Computed values

[r²SCAN+U] α-V₂O₅ (Pmmn, #59): cell volume (Z = 2) = 178.8 Å³
[GGA-PBEsol] CuCrTe₂ (P-4m2, #115): cell volume (4 atoms) = 104.1 Å³
[r²SCAN] Y₂AuGa₃ (Fmmm, #69): cell volume (Z = 8) = 998.4 Å³
[r²SCAN+rVV10] NaSrBi (Pnma, #62): cell volume = 397.3 Å³, number of atoms in the cell = 12, volume per atom = 33.11 Å³
[r²SCAN] Sc₂Hf₄Ta₂C₇ (C2/m, #12): cell volume (Z = 6) = 1174 Å³
[r²SCAN+U] FeGa₂O₄ (I4₁/amd, #141): cell volume (28 atoms) = 296.2 Å³, volume per atom = 10.58 Å³
[GGA-PBEsol] Sc₃Al₂GaN₆ (C2/m, #12): cell volume = 242.0 Å³, number of atoms in the cell = 24
[r²SCAN] Zr₆FeTeS (P-6, #174): cell volume = 177.5 Å³, number of atoms in the cell = 9
[r²SCAN+U] Ca2VO4 (I4/mmm): cell volume (14 atoms) = 168.8 Å³, volume per atom = 12.06 Å³
[PBEsol0] SbAsO₄ (I4₁/a, #88): cell volume = 282.3 Å³, number of formula units Z = 4
[GGA-PBEsol] ZrTiO4 (Pc): cell volume (12 atoms) = 130.3 Å³, volume per atom = 10.86 Å³
[GGA-PBE] CsLaAl₂As₂ (Pm, #6): cell volume = 210.7 Å³, number of formula units Z = 1, volume per atom = 35.11 Å³